## alpha-GeTe (space group R3m)
PET-OMAD-S (machine-learned potential) results
unit cell volume (hexagonal axes): 156.5 Å³
number of atoms in the cell: 6

## Pd2SrZn2 (space group I4/mmm, No. 139)
r²SCAN results
unit-cell volume (Z = 2): 199.1 Å³
volume per atom: 19.91 Å³

## Yb2O2Se (ytterbium oxyselenide) (space group P-3m1, No. 164)
GGA-PBEsol results
unit cell volume (5 atoms): 79.30 Å³

## InLa2O6Sc (space group P2_1/c, No. 14)
MACE-MPA-0+D3(BJ) (machine-learned potential) results
unit cell volume: 273.8 Å³
number of formula units Z: 2

## Cs2PdF7 (space group I4/mmm)
r²SCAN results
conventional cell volume (20 atoms): 374.0 Å³

## Se6VW2 (space group P-31m, No. 162)
BEEF-vdW results
unit cell volume (9 atoms): 201.3 Å³

## Sc4RhCo2Ag (space group R-3m)
GGA-PBEsol results
unit cell volume (hexagonal axes): 387.9 Å³
number of atoms in the cell: 24
volume per atom: 16.16 Å³

## Ag3ZrNbS5 (space group P3)
r2SCAN+rVV10 results
unit cell volume (Z = 4): 821.6 Å³

## tetragonal sodium thiophosphate (space group P-42_1c, No. 114)
HSE06 results
unit cell volume: 346.2 Å³
number of formula units Z: 2

## Cl3I3In2KY (space group P1, No. 1)
HSE06 results
unit-cell volume (10 atoms): 403.9 Å³

## Cd4Ni3Sn3 (space group Im-3m, No. 229)
GGA-PBE results
cell volume V: 786.4 Å³
number of atoms in the cell: 40
volume per atom: 19.66 Å³

## GeS4Sb2 (space group R-3m, No. 166)
LDA results
unit cell volume (hexagonal axes, Z = 3): 439.9 Å³

## AsCa2Mo2O12Rb3 (space group C2/c, No. 15)
r²SCAN results
volume of the conventional unit cell: 1400 Å³
number of formula units Z: 4
volume per atom: 17.50 Å³

## RuSc2Te2 (space group I-42d, No. 122)
r²SCAN results
unit cell volume (20 atoms): 467.2 Å³

## BaBeGeO4 (space group Cm)
r²SCAN results
unit cell volume: 202.2 Å³
number of atoms in the cell: 14

## AgAl3Cu2O6 (space group C2/m, No. 12)
GGA-PBEsol results
unit cell volume: 246.1 Å³
number of atoms in the cell: 24

## TlBa2Sr2V3O12 (space group R-3m)
r²SCAN results
unit cell volume (hexagonal axes, Z = 6): 1878 Å³

## Ir2MgSi (space group P4/mmm, No. 123)
r²SCAN results
unit cell volume: 55.92 Å³
number of atoms in the cell: 4

## C6H2B2Cl2O4 (space group P-1)
HSE06+D3 results
conventional cell volume: 216.2 Å³
number of atoms in the cell: 16

## AuPd6Pt (space group P4/mmm, No. 123)
EAM (force field) results
volume of the conventional unit cell: 119.5 Å³
number of atoms in the cell: 8
volume per atom: 14.94 Å³

## Yb3AuIn3Ge2 (space group P-62m)
r²SCAN results
cell volume V (Z = 1): 205.3 Å³

## MgO6Sn2Zn (space group Imm2, No. 44)
rigid-ion Morse (force field) results
remark: doubtful: it relaxed to a cell whose proportions differ from the given one's by over 8%
unit cell volume (20 atoms): 333.7 Å³

## Ba3Sr3ZrO8 (space group C2/m)
SOGGA11 results
cell volume V: 588.1 Å³
number of formula units Z: 2

## Ga8Lu3Os3Sb (space group Pm-3m, No. 221)
r2SCAN0 results
volume of the conventional unit cell: 256.1 Å³
number of formula units Z: 1

## YInO3 (space group Pnma)
r²SCAN results
unit-cell volume: 258.6 Å³
number of atoms in the cell: 20

## AuMgSe4Zn2 (space group I-42m, No. 121)
HSE06 results
unit-cell volume: 391.8 Å³
number of atoms in the cell: 16
volume per atom: 24.49 Å³

## HfTaBe4 (space group P6/mmm)
r²SCAN results
unit cell volume (6 atoms): 73.14 Å³

## Ti (titanium) (space group Fm-3m, No. 225)
GGA-PBE results
unit cell volume (4 atoms): 69.08 Å³
volume per atom: 17.27 Å³

## Ag3Cu10Ni14 (space group P-3m1, No. 164)
r²SCAN results
volume of the unit cell: 315.4 Å³
number of formula units Z: 1

## CaAl2S4 (calcium thioaluminate) (space group R-3m, No. 166)
rVV10 results
unit cell volume (hexagonal axes): 475.0 Å³
number of atoms in the cell: 21

## CsF6FeNa2 (space group R-3, No. 148)
r2SCAN+U results
cell volume (hexagonal axes): 492.6 Å³
number of formula units Z: 3

## HfO5Te (space group Pnma, No. 62)
SevenNet-l3i5 (machine-learned potential) results
unit cell volume: 539.4 Å³
number of atoms in the cell: 28